DFT results

According to r2SCAN meta-GGA, TaVCS2 (Pnma, #62) has a spin polarisation of the current, negative for the minority spin of 0.00 %, a lowest plasma frequency of any direction of 0.43 eV, a highest plasma frequency of any direction of 2.68 eV, a resistivity times mean free path of 45.6 10⁻¹⁶ Ω m², a resistivity times mean free path, along the best axis of 23.5 10⁻¹⁶ Ω m² and a resistivity times mean free path, along the worst axis of 876.1 10⁻¹⁶ Ω m².
At the r2SCAN meta-GGA level, YTiN2 (R-3m, #166) shows a spin polarisation of the current, negative for the minority spin of 0.00 %, a lowest plasma frequency of any direction of 5.12 eV, a highest plasma frequency of any direction of 5.64 eV, a resistivity times mean free path of 11.3 10⁻¹⁶ Ω m², a resistivity times mean free path, along the best axis of 9.8 10⁻¹⁶ Ω m² and a resistivity times mean free path, along the worst axis of 12.1 10⁻¹⁶ Ω m².